Computed values

At the r2SCAN+rVV10 level, GdInO₃ (10-10) [P6₃cm] deposited on TiO₂ (110) [P4₂/mnm] shows a W_sep of 1.43 J m-2, a shortest nearest-neighbour distance across the interface of 1.78 Å and an interfacial dipole shift of -1.88 eV. According to r2SCAN+rVV10, Nb₅Se₄ (110) [I4/m] deposited on Cu (110) [Fm-3m] has a W_sep of 1.73 J m-2, a shortest nearest-neighbour distance across the interface of 2.27 Å and a ΔΦ (Nb₅Se₄ relative to Cu) of -0.802 eV. At the r2SCAN+rVV10 level, GeTe (110) [Fm-3m] deposited on Sr₂GeSe₄ (010) [Ama2] shows a W_sep of 0.479 J m-2, a shortest nearest-neighbour distance across the interface of 2.61 Å and an interfacial dipole shift of 0.809 eV. At the r2SCAN+rVV10 level, ZnSe₂ (100) [Pa-3] deposited on BN (0001) [P6₃/mmc] shows a W_sep of 0.263 J m-2, a shortest nearest-neighbour distance across the interface of 3.36 Å and an interfacial dipole shift of 0.225 eV.